Compound	Symmetry	System	Functional	Conduction band edge near k = (0, 0.14, 0) relative to the VBM [eV]	Conduction band edge near k = (0.27, 0.29, 0) relative to the VBM [eV]	Energy gap to the conduction band edge at the zone-boundary point k = (0.5, 0, 0) [eV]
SbBiSe3	Pnma	random alloy	DFT-HSE06	1.57	1.59	1.76